Computed values

Calculations on Cd2Si2AsP3 (C2) with HSE06 + SOC yield a largest principal value of the undoped σ/τ tensor at 900 K of 3.8e-05 ×10¹⁸ per Ω m s, an electrical conductivity divided by relaxation time (undoped, second-best conducting axis, 900 K) of 3.6e-05 ×10¹⁸ per Ω m s and an undoped electrical conductivity normalised by relaxation time τ (third principal axis, 900 K) of 2.8e-05 ×10¹⁸ per Ω m s.
With HSE06 + SOC, we obtain for K2Au2P2Se6 (C2/m) an undoped conductivity σ divided by scattering time τ at 900 K of 0.00021 ×10¹⁸ per Ω m s.
With HSE06 + SOC, we obtain for LaAuSb2 (P4/nmm) an undoped electrical conductivity over relaxation time along the a axis at 300 K of 570 ×10¹⁸ per Ω m s, an undoped electrical conductivity over relaxation time along the a axis at 600 K of 560 ×10¹⁸ per Ω m s, an undoped electrical conductivity over relaxation time along the a axis at 900 K of 550 ×10¹⁸ per Ω m s, a σ_c/τ (undoped, 300 K) of 43 ×10¹⁸ per Ω m s, a σ_c/τ (undoped, 600 K) of 46 ×10¹⁸ per Ω m s and a σ_c/τ (undoped, 900 K) of 49 ×10¹⁸ per Ω m s.
With r²SCAN + SOC, we obtain for Cs2SnAs2 (Ibam) (remark: The undoped crystal's own electrons and holes change the coefficient by 10 μV/K or more up to 10¹⁸ per cm³ at 900 K, and the second set's often at heavier doping and lower temperature too. Those values hang on the gap, and on giving electrons and holes the same relaxation time. r2SCAN usually makes a gap too narrow. HSE06 gives these bands a gap of 1.68 eV) an undoped conductivity σ divided by scattering time τ at 900 K of 0.0029 ×10¹⁸ per Ω m s.
With r²SCAN + SOC, we obtain for Ti2Ru3As2 (R3m) (remark: The undoped crystal's own electrons and holes change the coefficient by 10 μV/K or more up to 10¹⁸ per cm³ at 600 K and up to 10¹⁹ at 900 K, and the second set's often at heavier doping and lower temperature too. Those values hang on the gap, and on giving electrons and holes the same relaxation time. r2SCAN usually makes a gap too narrow. HSE06 gives these bands a gap of 0.86 eV) an undoped conductivity σ divided by scattering time τ at 300 K of 8.9e-05 ×10¹⁸ per Ω m s, an undoped conductivity σ divided by scattering time τ at 600 K of 0.052 ×10¹⁸ per Ω m s and an undoped conductivity σ divided by scattering time τ at 900 K of 0.61 ×10¹⁸ per Ω m s.
With HSE06 + SOC, we obtain for TiGeTe6 (C2/m) an undoped electrical conductivity normalised by relaxation time τ (third principal axis, 300 K) of 4.9e-05 ×10¹⁸ per Ω m s, an undoped electrical conductivity normalised by relaxation time τ (third principal axis, 600 K) of 0.016 ×10¹⁸ per Ω m s and an undoped electrical conductivity normalised by relaxation time τ (third principal axis, 900 K) of 0.14 ×10¹⁸ per Ω m s.
Calculations on Ba2HfSe4 (I4/mmm) with HSE06 + SOC yield an undoped electrical conductivity over relaxation time along the a axis at 600 K of 0.00034 ×10¹⁸ per Ω m s, an undoped electrical conductivity over relaxation time along the a axis at 900 K of 0.023 ×10¹⁸ per Ω m s, a σ_c/τ (undoped, 600 K) of 7e-05 ×10¹⁸ per Ω m s and a σ_c/τ (undoped, 900 K) of 0.0037 ×10¹⁸ per Ω m s.
With HSE06 + SOC, we obtain for SrMgSn (Pnma) a σ_c/τ (undoped, 300 K) of 1.2 ×10¹⁸ per Ω m s, a σ_c/τ (undoped, 600 K) of 3.7 ×10¹⁸ per Ω m s and a σ_c/τ (undoped, 900 K) of 7.4 ×10¹⁸ per Ω m s.
Calculations on chalcopyrite MgSnSb2 with r²SCAN + SOC (remark: The undoped crystal's own electrons and holes change the coefficient by 10 μV/K or more up to 10¹⁹ per cm³ at 900 K, and the second set's often at heavier doping and lower temperature too. Those values hang on the gap, and on giving electrons and holes the same relaxation time. r2SCAN usually makes a gap too narrow. HSE06 gives these bands a gap of 0.85 eV) yield an undoped conductivity σ divided by scattering time τ at 600 K of 0.0059 ×10¹⁸ per Ω m s and an undoped conductivity σ divided by scattering time τ at 900 K of 0.11 ×10¹⁸ per Ω m s.
Calculations on ZnHfN2 (I41/amd) with r²SCAN + SOC yield an undoped electrical conductivity over relaxation time along the a axis at 900 K of 0.0015 ×10¹⁸ per Ω m s and a σ_c/τ (undoped, 900 K) of 0.00058 ×10¹⁸ per Ω m s.
Calculations on PdSe2 (C2/c) with HSE06 + SOC yield an undoped conductivity σ divided by scattering time τ at 600 K of 0.033 ×10¹⁸ per Ω m s and an undoped conductivity σ divided by scattering time τ at 900 K of 0.56 ×10¹⁸ per Ω m s.
Calculations on Ba2ZnAsN (P21/m) with HSE06 + SOC yield a largest principal value of the undoped σ/τ tensor at 900 K of 0.012 ×10¹⁸ per Ω m s, an electrical conductivity divided by relaxation time (undoped, second-best conducting axis, 900 K) of 0.0031 ×10¹⁸ per Ω m s and an undoped electrical conductivity normalised by relaxation time τ (third principal axis, 900 K) of 0.0013 ×10¹⁸ per Ω m s.